formula & symmetry & system & theory & remark & result \\
\hline
α-Al$_2$O$_3$ & - & carbon–zirconium defect pair (CO–ZrAl) & HSE06 & C_O–Zr_Al(-2) is lower with its parts further apart; C_O–Zr_Al(-2) has rearranged away from the named sites; the host may rearrange around C_O–Zr_Al(-2) & pairing energy ((C$_{\mathrm{O}}$–Zr$_{\mathrm{Al}}$)$^{2-}$ from C$_{\mathrm{O}}^{2-}$ + Zr$_{\mathrm{Al}}^{0}$, energy released on pairing) 0.76 eV \\
monoclinic HfO2 & P21/c & N on O's site next to S on O's site & r²SCAN & N_O–S_O(+5) may not be converged; the host may rearrange around N_O(+3); a level of N_O–S_O may be missing & pairing energy ((N$_{\mathrm{O}}$–S$_{\mathrm{O}}$)$^{5+}$ from N$_{\mathrm{O}}^{3+}$ + S$_{\mathrm{O}}^{2+}$, energy released on pairing) 2.18 eV \\
β-Ga$_2$O$_3$ & C2/m & calcium–fluorine defect pair (CaGa–FO) & HSE06 & - & pairing energy (Fermi level at the host's own trapped hole's level, energy released on pairing) 0.33 eV; pairing energy (E$_F$ = E$_v$ + E$_g$/2, energy released on pairing) 0.85 eV; pairing energy (n-type limit, E$_F$ = E$_c$, energy released on pairing) 0.85 eV; pairing energy (neutral pair from neutral constituents, energy released on pairing) 4.27 eV \\